Simulation summary

Calculations on ZrTaC2 (P4/mmm) with PBEsol yield a single-crystal elastic constant C13 of 108.7 GPa, a single-crystal elastic constant C33 of 670.6 GPa, a single-crystal elastic constant C44 of 184.6 GPa, a polycrystalline Poisson's ratio ν (Hill average) of 0.205, a longitudinal sound speed in the polycrystalline material of 7.391 km s⁻¹ and a polycrystalline transverse sound velocity of 4.502 km s⁻¹.

Calculations on Sn2CuEu (Cmcm) with r2SCAN yield a bulk modulus of 57 GPa.

With r2SCAN, we obtain for L10 CuNi (P4/mmm) a lowest optical phonon frequency at Γ (imaginary shown as negative) of 197.3 cm^-1, an e-ph resistivity at 300 K (I ∥ ab) of 3.942 μΩ·cm, a phonon-induced electrical resistivity in the c direction at 300 K of 4.210 μΩ·cm, an electron-phonon mass enhancement parameter λ of 0.139 and an electron mean free path at 300 K of 19.20 nm.

Calculations on BeMo2 (I4/mcm) with r2SCAN yield a computed electronic band gap of 0.00 eV.

Calculations on 2H-BaMnO3 (P63/mmc) (spins alternating (0001) planes) with PBE yield a net spin moment of 0.00 μB/atom.

With r2SCAN, we obtain for TcV (Pm-3m) a ρ(300 K) for 8 nm × 8 nm wire from r2SCAN of 20.1 μΩ·cm.

Experiment gives BaFe2As2 (phase not stated) a band gap of 0 eV (a metal, no gap). With MS2, we obtain for Ba-122 (Ba122) a computed electronic band gap of 0.00 eV.

Calculations on MoVCsBr6 (P3m1) with r²SCAN+U yield a mass density of 3.84 g/cm3.